Calculated properties

Task: estimate the DFT (r2SCAN) result for 6H-perovskite Ru2DyBa3O9.
Answer: rms vibrational amplitude of barium along a single axis at T = 0 K 0.039 Å, rms vibrational amplitude of dysprosium along a single axis at T = 0 K 0.029 Å, rms vibrational amplitude of ruthenium along a single axis at T = 0 K 0.030 Å and rms vibrational amplitude of oxygen along a single axis at T = 0 K 0.061 Å